* Ta2Ti3Mn (R-3m, rhombohedral): r2SCAN meta-GGA lowest Γ-point phonon frequency excluding acoustic modes (imaginary reported as negative) 119.4 cm^-1
* kotulskite (PdTe) (P63/mmc), +2.4% uniaxial strain along [1-100]: DFT (PBEsol) lowest Γ-point phonon frequency excluding acoustic modes (imaginary reported as negative) 64.75 cm^-1